Calculated properties

r2SCAN+rVV10 run on C12H12CrO6 [R3c] finished: mean Bader charge on chromium atoms = 1.17 e, mean Bader charge on hydrogen atoms = 0.08 e, mean Bader charge on carbon atoms = 0.42 e, mean Bader charge on oxygen atoms = -1.20 e
r²SCAN run on Ca3Mg11 [Immm] (remark: metallic, and in good metals electrons carry most of the heat) finished: Pugh's ratio B/G = 2.49, vl = 5.29 km s⁻¹, sound velocity vT (shear mode) = 2.71 km s⁻¹, mean sound velocity vm = 3.03 km s⁻¹, T_Debye = 300 K, minimum lattice thermal conductivity κ_min = 0.66 W/mK